With r²SCAN, we obtain for cadmium zinc selenide (CdZn7Se8) (F-43m) an energy above hull of 12 meV/atom, a cohesive energy of 2.80 eV/atom and a density of 5.32 g/cm³.

Calculations on C10H22Br2N4O2 (P-1) with r2SCAN+rVV10 yield an energy above hull of 116 meV/atom, a cohesive energy of 4.24 eV/atom and a density of 1.85 g/cm³.